Calculated properties

Within DFT-r2SCAN, RbB6 [Pm-3m] is found to have a unit cell volume of 77.42 Å³, a number of atoms in the cell of 7 and a volume per atom of 11.06 Å³.

Ta2N [I41/amd] was studied in DFT (LDA), where its unit cell volume equals 152.0 Å³ and its number of atoms in the cell equals 12.

Within DFT-r2SCAN, rhombohedral MgHg$_{4}$Te$_{5}$ [R3m] is found to have a unit cell volume (hexagonal axes) of 1055 Å³ and a number of formula units Z of 3.

Within DFT-r2SCAN, cubic MnCoNiIn [F-43m] is found to have a unit cell volume of 217.0 Å³, a number of atoms in the cell of 16 and a volume per atom of 13.56 Å³.